DFT results

Ba3ZnON2 (P4/mmm, #123) by self-consistent phonons (a learned potential corrected by r2SCAN, on DFT's structure as the potential relaxed it when warm) => dynamical stabilization temperature (SCPH, r2SCAN-corrected potential) 0.0 K, σ^A (600 K, SCPH, r2SCAN-corrected MLIP, no zero-point motion) 0.37, lowest cell-doubling ω_static (SCPH, 600 K, r2SCAN-corrected MLP) 26 cm⁻¹, static SCPH frequency of the lowest zone-center optical mode at 600 K using an r2SCAN-corrected MLIP 60 cm⁻¹, minimum static SCPH frequency in the supercell at 600 K with a machine-learned potential corrected to r2SCAN 26 cm⁻¹, S_vib (600 K, SCPH, r2SCAN-corrected MLIP) 352.1 J/(mol K)